{"compound": "Ta2WNb2C5", "space_group": "P3m1", "method": "PET-OMat-S (machine-learned potential)", "volume of the unit cell (Z = 1) [Å³]": 114.4}
{"compound": "Ge2C", "space_group": "Imm2", "method": "CHGNet 0.3.0 (machine-learned potential)", "remark": "doubtful: it relaxed to a cell whose proportions differ from the given one's by over 8%", "unit cell volume (Z = 4) [Å³]": 182.5}
{"compound": "Nb13In3", "space_group": "Fm-3", "method": "r2SCAN", "volume of the conventional unit cell [Å³]": 1190, "number of formula units Z": 4}
{"compound": "tetragonal LaVO4", "space_group": "I41/amd", "method": "HSE06", "cell volume [Å³]": 363.1, "number of atoms in the cell": 24}
{"compound": "Ge2ZrTiO8", "space_group": "Imm2", "method": "r2SCAN", "conventional cell volume [Å³]": 252.0, "number of formula units Z": 2}
{"compound": "Ni3VS4", "space_group": "P-43m", "method": "r2SCAN", "unit cell volume [Å³]": 143.8, "number of formula units Z": 1}
{"compound": "orthorhombic Ag8SiS6", "method": "vdW-DF2", "remark": "it relaxed far from the starting structure", "unit cell volume (60 atoms) [Å³]": 1382}
{"compound": "Rb2K2HgP2", "space_group": "R-3m", "method": "PBEsol", "unit cell volume (hexagonal axes, Z = 3) [Å³]": 776.5}